r²SCAN with HSE06 band edges predicts that Li on Sr's site in Sr2ScTaO6 in P21/c (in the growth that favours it most) has a formation energy for EF in the middle of the band gap of 0.50 eV. r²SCAN with HSE06 band edges predicts that As on O's site in HfZrO4 in P21 (site 2a at 0.43 0.14 0.37, in the growth that favours it most) (remark: further charges may be stable) has a formation energy for EF in the middle of the band gap of 4.83 eV. r²SCAN with HSE06 band edges gives an interstitial silver atom (Ag_{i}) in diamond (C) (at the chemical potential limit most favorable to the defect) a formation energy for EF in the middle of the band gap of 26.06 eV. r²SCAN+rVV10 with HSE06 band edges predicts that the sulfur vacancy (V_{S}) in Sn2PaK3S6 in C2/m (4i site, fractional coordinates 0.26, 0, 0.71, growth regime where this defect forms most readily) (remark: further charges may be stable) has a formation energy for EF in the middle of the band gap of 2.44 eV. r²SCAN with HSE06 band edges predicts that P on Si's site in Al2SiO5 in Pnnm (in the growth that favours it most) has a formation energy for EF in the middle of the band gap of 0.17 eV. r²SCAN with HSE06 band edges predicts that chlorine replacing selenium (Cl_{Se}) in Mo2RuSe4 in P-1 (2i site, fractional coordinates 0.28, 0.79, 0.78, growth regime where this defect forms most readily) has a formation energy for EF in the middle of the band gap of 0.50 eV. r²SCAN+rVV10 with HSE06 band edges predicts that a lithium interstitial (Li_{i}) in Li2HPO3·H2O in P2_1/c (in equilibrium with the competing phases the host would decompose into) (remark: further charges may be stable) has a formation energy for EF in the middle of the band gap of 1.47 eV. r²SCAN+rVV10 with HSE06 band edges gives Zn on Cd's site in CdZn2Te3 in Cc (in the growth that favours it most) a formation energy for EF in the middle of the band gap of 0.03 eV. r²SCAN with HSE06 band edges gives fluorine replacing sulfur (F_{S}) in In5Bi3S12 in C2/m (4i site, fractional coordinates 0.19, 0, 0.35, growth regime where this defect forms most readily) (remark: further charges may be stable) a formation energy for EF in the middle of the band gap of -0.15 eV. r²SCAN with HSE06 band edges predicts that lithium replacing magnesium (Li_{Mg}) in NbMg2LaN4 in Pmn2_1 (at the chemical potential limit most favorable to the defect) (remark: further charges may be stable) has a formation energy for EF in the middle of the band gap of 0.94 eV. r²SCAN+rVV10 with HSE06 band edges gives the aluminum vacancy (V_{Al}) in Al2ZnTe4 in I-4 (2b lattice site, (x, y, z) = (0, 0, 0.5), growth limit where this defect forms most easily) (remark: further charges may be stable) a formation energy for EF in the middle of the band gap of 1.45 eV. r²SCAN+rVV10 with HSE06 band edges gives lanthanum replacing mercury (La_{Hg}) in ordered Hg0.5Cd0.5Te in Pmn2_1 (at the chemical potential limit most favorable to the defect) a formation energy for EF in the middle of the band gap of 0.89 eV.